First-principles data

| Crystal | Space group | Case | Functional | Remark | Result |
|---|---|---|---|---|---|
| Sn(100)/Pd(110) junction, lattice match 4 | - | - | r2SCAN+rVV10 | - | work per unit area to separate the interface into two free surfaces 3.43 J/m²; smallest cross-interface atomic separation 2.56 angstrom; contact potential V$_c$ -0.733 eV |
| ZnHgSe$_2$ | Pna2$_1$ | V$_{\mathrm{Se}}$, 4a site at x = 0.1, y = 0.14, z = 0.61, growth conditions giving the lowest defect formation energy | r2SCAN+rVV10 with HSE06 band edges | further charges may be stable | formation energy E$_f$ of the defect with charge +2 for a Fermi level at the top of the valence band 0.52 eV; formation energy E$_f$ of the defect with charge 0 for a Fermi level at the top of the valence band 1.47 eV |